Calculated properties

Q: What does HSE give for hexagonal KHF$_{2}$ in P6$_{3}$/mmc (with the lattice vectors of TlHF$_{2}$)?
A: The mean nearest-neighbour distance is 1.567 Å and the mean K-site bond distance (CN = 6) is 2.850 Å.

Task: estimate the r²SCAN result for trigonal In$_{5}$GaP$_{5}$As in P3m1 (ε$_{biax}$ = +2% in the (11$\bar{2}$0) plane, all other strains zero).
Answer: mean nearest-neighbour distance 2.544 Å, shortest As–neighbor distance in the first coordination shell 2.616 Å and longest As–neighbour distance in the first coordination sphere 2.676 Å

Q: What does r2SCAN+D3(BJ) give for Ti3S4Se2 in P3m1 (on the lattice of W3S4Se2)?
A: The mean nearest-neighbour distance is 2.434 Å and the mean Ti-site bond distance (CN = 6) is 2.434 Å.

Task: estimate the r²SCAN result for tetragonal Cs$_{2}$NaNbOBr$_{5}$ in I4mm.
Answer: mean nearest-neighbour distance 2.679 Å, unit-cell edge length a 7.930 Å, lattice parameter c 9.912 Å and average distance from the Br site to the atoms in its nearest-neighbour shell 2.739 Å